Calculated properties

Calculations on TiGe$_{2}$O$_{6}$ in C222 with PBEsol yield a cell volume (Z = 2) of 318.4 Å³ and a volume per atom of 17.69 Å³. With EAM (force field), we obtain for Pt$_{5}$Pd in P$\bar{6}$m2 a unit cell volume of 90.78 Å³, a number of formula units Z of 1 and a volume per atom of 15.13 Å³. With r2SCAN, we obtain for full-Heusler TiFe$_{2}$Ge in Fm$\bar{3}$m a unit cell volume (Z = 4) of 188.6 Å³. Calculations on GaFe$_{2}$ in P$\bar{3}$m1 with PET-OMat-S (machine-learned potential) yield a unit cell volume (Z = 1) of 37.50 Å³. With r2SCAN, we obtain for Ca2Rh2In in C2/c a unit cell volume of 444.0 Å³ and a number of formula units Z of 4. With PBEsol, we obtain for PbAu$_{2}$Ag in Cmc2$_{1}$ a unit-cell volume of 319.9 Å³ and a number of formula units Z of 4. Calculations on Ti$_{5}$ZrS$_{8}$ in Cmmm with PBEsol yield a cell volume (28 atoms) of 461.5 Å³ and a volume per atom of 16.48 Å³. Calculations on K2CrO4 in Cmcm with r2SCAN yield a unit cell volume of 496.7 Å³ and a number of formula units Z of 4. Calculations on Cs2PdI2Br4 in I4/mmm with r2SCAN+rVV10 yield a unit cell volume (Z = 2) of 629.1 Å³. Calculations on AgPdY$_{2}$ in P4/mmm with MS1 yield a unit cell volume (Z = 1) of 90.73 Å³ and a volume per atom of 22.68 Å³. With PBE, we obtain for PbSnSi$_{4}$Ge$_{6}$ in Pm a unit cell volume (Z = 1) of 298.3 Å³. Calculations on zinc-blende beryllium selenide in F$\bar{4}$3m with HSE06 yield a volume of the unit cell (8 atoms) of 136.7 Å³. With r2SCAN+D3(BJ), we obtain for C$_{2}$H$_{5}$F$_{6}$N$_{2}$Bi in P2$_{1}$/c a unit cell volume (64 atoms) of 715.5 Å³. With rev-vdW-DF2, we obtain for Sn$_{2}$NbZrS$_{8}$ in Pm a volume of the conventional unit cell (Z = 1) of 270.9 Å³ and a volume per atom of 22.58 Å³. Calculations on ScCa$_{3}$NSb$_{2}$ in Immm with PBEsol yield a conventional cell volume of 330.4 Å³ and a number of atoms in the cell of 14. Calculations on MgRb$_{2}$SiTe$_{4}$ in I$\bar{4}$2m with BLYP yield a volume of the unit cell (Z = 2) of 640.9 Å³. Calculations on NiAs-type scandium monotelluride in P6$_{3}$/mmc with PW91 yield a unit cell volume (Z = 2) of 103.2 Å³. Calculations on Bi$_{2}$EuLi$_{3}$S$_{6}$ in C2/m with PBEsol yield a volume of the conventional unit cell (Z = 2) of 495.4 Å³ and a volume per atom of 20.64 Å³. With PBEsol, we obtain for In$_{3}$Sc$_{2}$YTe$_{4}$S$_{2}$ in C2 a unit cell volume of 666.4 Å³, a number of atoms in the cell of 24 and a volume per atom of 27.77 Å³. Calculations on KCu2VS4 in Ama2 with r2SCAN+rVV10 yield a cell volume V of 685.4 Å³, a number of atoms in the cell of 32 and a volume per atom of 21.42 Å³. Calculations on In$_{3}$Ag$_{12}$Tm$_{5}$ in R$\bar{3}$m with PBE yield a volume of the conventional unit cell (hexagonal axes, Z = 3) of 1240 Å³. With MACE-MPA-0 (machine-learned potential), we obtain for Sc2SbSe in P4/mmm a volume of the conventional unit cell (4 atoms) of 92.67 Å³ and a volume per atom of 23.17 Å³. Calculations on Heusler SnNi$_{2}$Lu in Fm$\bar{3}$m with MS2 yield a unit-cell volume of 249.0 Å³, a number of formula units Z of 4 and a volume per atom of 15.56 Å³. Calculations on AlHf$_{2}$Si$_{2}$ in Immm with r2SCAN+SOC yield a cell volume (Z = 2) of 165.6 Å³.